Computed values

Q: What does SCAN give for the (100) surface plane of lithium zinc orthophosphate (LiZnPO₄) (I4̄) (11.8 Å thick layer)?
A: The calculated energy gap is 4.38 eV.

Task: estimate the r2SCAN+U result for KBaMnO₄ (Pnma).
Answer: calculated smallest direct band-gap energy Eg,dir 2.19 eV

Q: What does HSE06 give for MgZn2Be3As3H3 (R3)?
A: The calculated energy gap is 0.00 eV.

Task: estimate the r2SCAN+SOC result for electrons in the conduction band of Cu₂C₃N₃H₃I₂ (Cmc2₁) (remark: The undoped crystal's own electrons and holes change the coefficient by 10 μV/K or more up to 10¹⁹ per cm³ at 900 K, and the second set's often at heavier doping and lower temperature too. Those values, of which some even have their sign reversed, hang on the gap, and on giving electrons and holes the same relaxation time. r2SCAN usually makes a gap too narrow. HSE06 gives these bands a gap of 2.00 eV).
Answer: absolute Seebeck coefficient S(T = 300 K) at doping level N = 1e+18 cm⁻³ -660 μV/K, absolute Seebeck coefficient S(T = 300 K) at doping level N = 1e+19 cm⁻³ -462 μV/K, absolute Seebeck coefficient S(T = 300 K) at doping level N = 1e+20 cm⁻³ -267 μV/K and absolute Seebeck coefficient S(T = 300 K) at doping level N = 1e+21 cm⁻³ -93 μV/K

Q: What does PBEsol+SOC give for Ni₂SbTe₂ (P6₃/mmc)?
A: The ħω_max is 28 meV.

Q: What does HSE06+BSE give for barium hexafluoroplumbate(IV) (BaPbF₆) (R3̄)?
A: The electron–hole binding energy of the lowest direct excitonic state is 2.136 eV, the lowest optically allowed excitonic transition energy is 3.706 eV and the 589 nm refractive index with excitonic contributions included is 1.732.

Q: What does r2SCAN give for Sn4SeSTe2 (Pm)?
A: The calculated energy gap is 0.73 eV.

Q: What does r2SCAN give for FeAlGe (P4₂/mmc)?
A: The formation energy is -0.03 eV per atom.

Q: What does r2SCAN+rVV10 give for a neutral zirconium vacancy (V_Zr) in zirconium silicon telluride (ZrSiTe) (P4/nmm) (at the Zr-rich extreme)?
A: The unrelaxed formation energy E_f is 5.15 eV and the Δμ_tot is 0.0 μB.

Q: What does r2SCAN give for Cs₂NaCaF₆ (Fm3̄m)?
A: The shortest Ca–F bond length is 2.24 Å, the shortest Na–F bond length is 2.28 Å and the shortest Cs–F bond length is 3.19 Å.

Task: estimate the r2SCAN result for CaMg₂In₂ (I4/mmm).
Answer: resistivity–mean free path product along the worst axis 30.4 ×10⁻¹⁶ Ω m²

Q: What does WC give for V2Ni2PtPd (Pmm2)?
A: The mean atomic volume is 12.6 A^3/atom.